At the r2SCAN+rVV10 with dielectric-dependent hybrid r2SCAN band edges level, I-42d CdSnP2(110) on P-4m2 InGaAs2(112) [zincblende (110)], fit 2 (remark: not checked against measurements) shows a VBM of CdSnP2 relative to InGaAs2 of -0.42 eV and a CBM of CdSnP2 relative to InGaAs2 of 0.28 eV.

According to r2SCAN+rVV10 with HSE06 band edges, P-4m2 AlInAs2(100) [zincblende (110)] on Pnnm OsSb2(010) has a VBM of AlInAs2 relative to OsSb2 of 0.109 eV and a CBM of AlInAs2 relative to OsSb2 of 0.623 eV.

At the r2SCAN+rVV10 with HSE06 band edges level, Pmc21 AlInN2(010) [wurtzite (10-10)] on R-3m NaInS2(10-14) shows a VBM of AlInN2 relative to NaInS2 of 0.32 eV and a CBM of AlInN2 relative to NaInS2 of 0.03 eV.

At the r2SCAN+rVV10 with HSE06 band edges level, R-3m BaTiF6(11-20) on P63/mmc SrIn2P2(0001) shows a VBM of BaTiF6 relative to SrIn2P2 of -5.63 eV and a CBM of BaTiF6 relative to SrIn2P2 of 0.00813 eV.

At the r2SCAN+rVV10 with HSE06 band edges level, I-4 Cu2ZnGeTe4(100) on R-3m CuAlO2(01-12) shows a VBM of Cu2ZnGeTe4 relative to CuAlO2 of 1.06 eV and a CBM of Cu2ZnGeTe4 relative to CuAlO2 of -2.04 eV.

According to r2SCAN+rVV10 with HSE06 band edges, Fm-3m CeO2(111) on Fd-3m Si(111) has a VBM of CeO2 relative to Si of -1.81 eV and a CBM of CeO2 relative to Si of 0.55 eV.

At the r2SCAN+rVV10 with HSE06 band edges level, R-3m LiRhO2(10-14) on I-4 InPS4(100) shows a VBM of LiRhO2 relative to InPS4 of 0.188 eV and a CBM of LiRhO2 relative to InPS4 of 0.105 eV.

According to r2SCAN+rVV10 with HSE06 band edges, P-4m2 InGaAs2(100) [zincblende (110)] on Pnma SnSe(100) has a VBM of InGaAs2 relative to SnSe of 0.33 eV and a CBM of InGaAs2 relative to SnSe of -0.10 eV.